Simulation summary

- AgIn5Se8 [P-42m]: r2SCAN+rVV10 phonon free energy Fph(50 K) 23 meV per atom, phonon free energy Fph(100 K) 16 meV per atom, phonon free energy Fph(200 K) -11 meV per atom, phonon free energy Fph(298 K) -49 meV per atom, phonon free energy Fph(600 K) -209 meV per atom, phonon free energy Fph(1000 K) -481 meV per atom
- IrPSe [Pca2_1, #29]: DFT-r2SCAN modulus of elasticity in shear 122 GPa, Young's modulus E 299 GPa, Poisson's ratio 0.23, volumetric mass density 10.1 g/cc, incompressibility K 182 GPa, elastic anisotropy index Aᵁ 0.28 [expt.: IrPSe (pyrite type, P213): density = 10.3 g/cm³ (298 K, ordered, X-ray density)]
- PbCuF6 [P-1]: r2SCAN+U energy above the ground-state hull 0.0 meV per atom, volumetric mass density 5.84 g/cc, ΔHf (incl. SOC) -1.980 eV per atom
- SrTh2GeNb2O12 [C2/c, #15]: DFT-r2SCAN volumetric mass density 6.92 g/cc, E_hull (compound itself excluded from the hull) 14 meV per atom, E_coh per atom 6.84 eV per atom